First-principles data

compound, space group, case, theory, defect acceptor ionization energy EA − EV calculated with HSE06 [eV], depth of the deepest CTL from the closest band edge (HSE06 hybrid functional) [eV], HSE06 dopant donor ionization energy EC − ED [eV]
monoclinic LiCN₅H₂, P2₁/c, O dopant on a N site, the study of a defect in HSE06 (on r2SCAN+rVV10's structures), 3.01, 2.48, 2.48